Computed values

r2SCAN meta-GGA gives NaAtO3 (space group Pnma) a formation energy of -0.93 eV/atom.
r2SCAN meta-GGA predicts that Ti$_2$CuAl$_5$ (space group Cmmm, #65) has a formation energy of -0.46 eV/atom.